{"formula": "Co9Cu3O16", "sg": "#8", "xc": "r²SCAN+U", "unit cell volume (Z = 2) [Å³]": 520.2}